DFT results

Calculations on rhombohedral ordered In0.2Al0.8N in R3m with GGA-PBEsol yield a second-order elastic constant C13 of 85.92 GPa, a second-order elastic constant C33 of 405.0 GPa, a second-order elastic constant C44 of 77.91 GPa, an isotropic Poisson ratio (VRH) of 0.277, a calculated Vickers hardness (empirical relation) of 14.47 GPa and a longitudinal sound velocity v_l (polycrystalline) of 8.540 km/s.

Calculations on trigonal CaSbAsO6 in P312 with GGA-PBEsol yield a second-order elastic constant C13 of 55.01 GPa, a second-order elastic constant C33 of 125.5 GPa, a second-order elastic constant C44 of 46.15 GPa, an isotropic Poisson ratio (VRH) of 0.279, a longitudinal sound velocity v_l (polycrystalline) of 6.237 km/s and an isotropic aggregate V_S of 3.452 km/s.

Calculations on trigonal ScAl3S4F4 in P3m1 (using the Al3GaS4F4 cell parameters) with HSE06+D3 yield a second-order elastic constant C13 of 23.27 GPa, a second-order elastic constant C33 of 26.91 GPa, a second-order elastic constant C44 of 6.83 GPa and an isotropic Poisson ratio (VRH) of 0.334.

With GGA-PBEsol, we obtain for FeCuSi in P63/mmc (remark: not the ground state) a second-order elastic constant C13 of 94.80 GPa, a second-order elastic constant C33 of 384.2 GPa, a second-order elastic constant C44 of 59.03 GPa, a maximum spin magnetic moment on a single atom of 1.305 μB, an isotropic Poisson ratio (VRH) of 0.352 and a longitudinal sound velocity v_l (polycrystalline) of 6.135 km/s.

With GGA-PBEsol, we obtain for tetragonal Cd4SSe2Te in P-4m2 a second-order elastic constant C13 of 45.19 GPa, a second-order elastic constant C33 of 60.72 GPa, a second-order elastic constant C44 of 20.86 GPa, an isotropic Poisson ratio (VRH) of 0.366, a longitudinal sound velocity v_l (polycrystalline) of 3.589 km/s and an isotropic aggregate V_S of 1.650 km/s.

Calculations on tetragonal Cu2InBSe4 in I-4 with SG4 yield a second-order elastic constant C13 of 66.52 GPa, a second-order elastic constant C33 of 107.2 GPa, a second-order elastic constant C44 of 38.28 GPa, an isotropic Poisson ratio (VRH) of 0.333, a longitudinal sound velocity v_l (polycrystalline) of 4.479 km/s and an isotropic aggregate V_S of 2.242 km/s.

With r²SCAN, we obtain for tetragonal ordered Mg0.8Cd0.2Te in I-4m2 a second-order elastic constant C13 of 32.80 GPa, a second-order elastic constant C33 of 48.64 GPa, a second-order elastic constant C44 of 19.43 GPa, an isotropic Poisson ratio (VRH) of 0.339, a longitudinal sound velocity v_l (polycrystalline) of 3.708 km/s and an isotropic aggregate V_S of 1.830 km/s.

With HSE, we obtain for trigonal NaSnAs in P3m1 a second-order elastic constant C13 of 11.63 GPa, a second-order elastic constant C33 of 40.72 GPa, a second-order elastic constant C44 of 8.03 GPa, an isotropic Poisson ratio (VRH) of 0.270, a longitudinal sound velocity v_l (polycrystalline) of 3.408 km/s and an isotropic aggregate V_S of 1.913 km/s.

Calculations on trigonal SrHfNb2O8 in P-3m1 with GGA-PBEsol yield a second-order elastic constant C13 of 40.48 GPa, a second-order elastic constant C33 of 104.7 GPa, a second-order elastic constant C44 of 11.09 GPa, an isotropic Poisson ratio (VRH) of 0.383, a longitudinal sound velocity v_l (polycrystalline) of 4.521 km/s and an isotropic aggregate V_S of 1.969 km/s.

With HSE, we obtain for BeHgCd2S4 in R3m a second-order elastic constant C13 of 47.74 GPa, a second-order elastic constant C33 of 133.7 GPa, a second-order elastic constant C44 of 18.17 GPa, an isotropic Poisson ratio (VRH) of 0.378, a longitudinal sound velocity v_l (polycrystalline) of 4.069 km/s and an isotropic aggregate V_S of 1.800 km/s.

Calculations on tetragonal EuNiZnAl2 in I4mm with r²SCAN yield a second-order elastic constant C13 of 63.68 GPa, a second-order elastic constant C33 of 111.6 GPa, a second-order elastic constant C44 of 49.58 GPa, a maximum spin magnetic moment on a single atom of 6.753 μB, an isotropic Poisson ratio (VRH) of 0.297 and a longitudinal sound velocity v_l (polycrystalline) of 4.603 km/s.

Calculations on tetragonal HfRh2Ni in P4/mmm with HSE yield a second-order elastic constant C13 of 169.9 GPa, a second-order elastic constant C33 of 345.9 GPa, a second-order elastic constant C44 of 133.3 GPa, an isotropic Poisson ratio (VRH) of 0.282, a longitudinal sound velocity v_l (polycrystalline) of 5.402 km/s and an isotropic aggregate V_S of 2.977 km/s.

Calculations on tetragonal CsLiHgSe2 in I-4m2 with GGA-PBEsol yield a second-order elastic constant C13 of 15.26 GPa, a second-order elastic constant C33 of 35.07 GPa, a second-order elastic constant C44 of 13.12 GPa, an isotropic Poisson ratio (VRH) of 0.255, a longitudinal sound velocity v_l (polycrystalline) of 2.713 km/s and an isotropic aggregate V_S of 1.556 km/s.

Calculations on rhombohedral B4PAsSb2 in R3m with GGA-PBEsol yield a second-order elastic constant C13 of 40.99 GPa, a second-order elastic constant C33 of 303.7 GPa, a second-order elastic constant C44 of 94.83 GPa, an isotropic Poisson ratio (VRH) of 0.169, a calculated Vickers hardness (empirical relation) of 15.84 GPa and a longitudinal sound velocity v_l (polycrystalline) of 6.997 km/s.

Calculations on trigonal HfTi2SiC4 in P3m1 with GGA-PBEsol yield a second-order elastic constant C13 of 134.2 GPa, a second-order elastic constant C33 of 207.9 GPa, a second-order elastic constant C44 of 49.71 GPa, an isotropic Poisson ratio (VRH) of 0.352, a longitudinal sound velocity v_l (polycrystalline) of 6.588 km/s and an isotropic aggregate V_S of 3.149 km/s.

With HSE, we obtain for Cu2STe in P-4m2 a second-order elastic constant C13 of 63.28 GPa, a second-order elastic constant C33 of 96.74 GPa, a second-order elastic constant C44 of 18.01 GPa, an isotropic Poisson ratio (VRH) of 0.396, a longitudinal sound velocity v_l (polycrystalline) of 4.012 km/s and an isotropic aggregate V_S of 1.664 km/s.